First-principles data

Within r²SCAN+U, NiFeHfO5 (space group P21/c) is found to have a unit cell volume of 331.2 Å³ and a number of formula units Z of 4.

Within DFT (r2SCAN), Ga4SnO8 (space group C2/m) is found to have a unit cell volume (Z = 2) of 300.3 Å³ and a volume per atom of 11.55 Å³.

Within r²SCAN+rVV10, KAu2Bi (space group P4/nmm) is found to have a unit cell volume (Z = 2) of 224.6 Å³.

Within r²SCAN+rVV10, ZnGa6Al (space group Pm) is found to have a unit cell volume of 149.3 Å³ and a number of atoms in the cell of 8.

Within DFT (r2SCAN), Ni3VTe4 (space group P-43m) is found to have a unit cell volume of 186.2 Å³, a number of atoms in the cell of 8 and a volume per atom of 23.28 Å³.

Zr4Ti (space group Ibam) was studied in DFT (r2SCAN), where its unit cell volume equals 443.0 Å³ and its number of formula units Z equals 4.

Within PET-OMat-S (machine-learned potential), LiPt3B (space group P6/mmm) is found to have a unit cell volume of 145.9 Å³ and a number of formula units Z of 2.

Cs2KMoF6 (space group Fm-3m) was studied in Hartree-Fock, where its unit cell volume equals 847.9 Å³, its number of atoms in the cell equals 40 and its volume per atom equals 21.20 Å³.

La6PtMg2 (space group P-62m) was studied in DFT-PBEsol, where its unit cell volume (Z = 1) equals 271.8 Å³ and its volume per atom equals 30.20 Å³.

SnSi2 (space group I4/mmm) was studied in PET-OMat-S (machine-learned potential), where its unit cell volume equals 118.7 Å³ and its number of atoms in the cell equals 6.

ZnGaPS (space group Pmm2) was studied in hybrid DFT (HSE06), where its unit cell volume equals 81.44 Å³, its number of formula units Z equals 1 and its volume per atom equals 20.36 Å³.

Within DFT (r2SCAN), NiPt3Be2 (space group P4/mmm) is found to have a unit cell volume (6 atoms) of 71.04 Å³.

Within DFT (r2SCAN), Au3Cd (space group I4/mmm) is found to have a unit cell volume (16 atoms) of 288.6 Å³.

La2Y2Ge2O (space group I4/mmm) was studied in DFT-PBEsol, where its unit cell volume (14 atoms) equals 330.2 Å³.

Within DFT-PBE, ErHo7FeCd3 (space group P63mc) is found to have a unit cell volume of 636.0 Å³ and a number of formula units Z of 2.

Within BEEF-vdW, RbAgF2 (space group R-3m) is found to have a unit cell volume (hexagonal axes, 12 atoms) of 336.1 Å³.

Within DFT (r2SCAN), GaVO4 (space group I-4) is found to have a unit cell volume (Z = 2) of 232.6 Å³.

Within DFT-PBEsol, W3SeO12 (space group Pmm2) is found to have a unit cell volume (16 atoms) of 213.8 Å³ and a volume per atom of 13.36 Å³.

YSc5N6 (space group C2/m) was studied in DFT (r2SCAN), where its unit cell volume (Z = 2) equals 286.6 Å³ and its volume per atom equals 11.94 Å³.

Within vdW-DF2, ordered PbS0.4Se0.6 (space group I4/mmm) is found to have a unit cell volume of 630.6 Å³ and a number of atoms in the cell of 20.

Within DFT (r2SCAN), Y8C2BiP3 (space group Amm2) is found to have a unit cell volume of 655.4 Å³, a number of formula units Z of 2 and a volume per atom of 23.41 Å³.

Within PET-OMat-S (machine-learned potential), ordered LaP0.5As0.5 (space group Imma) is found to have a unit cell volume of 918.3 Å³ and a number of atoms in the cell of 32.

Within DFT (r2SCAN), Ti3Al2Sn (space group Cmmm) is found to have a unit cell volume (Z = 2) of 204.4 Å³.

Within DFT (r2SCAN), VReO6 (space group P1) is found to have a unit cell volume of 104.2 Å³, a number of atoms in the cell of 8 and a volume per atom of 13.03 Å³.

BaV2PdO8 (space group P-3) was studied in r²SCAN+D3(BJ)-ATM, where its unit cell volume (Z = 1) equals 167.2 Å³.

RaAgSF (space group P4/nmm) was studied in hybrid DFT (HSE06), where its unit cell volume equals 180.0 Å³ and its number of formula units Z equals 2.

Within DFT (r2SCAN), TiAlO3 (space group R-3) is found to have a unit cell volume (hexagonal axes, Z = 6) of 285.5 Å³.

Within r²SCAN+rVV10, magnesium fluorosulfate (space group P-3) is found to have a unit cell volume of 143.2 Å³ and a number of atoms in the cell of 11.

Within DFT-PBE, Tm3Fe2Ge3 (space group Cmcm) is found to have a unit cell volume (Z = 4) of 598.4 Å³ and a volume per atom of 18.70 Å³.

LiCu2SbS4 (space group I-42m) was studied in r²SCAN+D4, where its unit cell volume (16 atoms) equals 316.6 Å³.

ScSbSe2Te (space group R3m) was studied in DFT (LDA), where its unit cell volume (hexagonal axes, Z = 3) equals 388.4 Å³.

Within CHGNet 0.3.0 (machine-learned potential), scheelite SrWO4 (space group I41/a) is found to have a unit cell volume of 367.0 Å³ and a number of formula units Z of 4.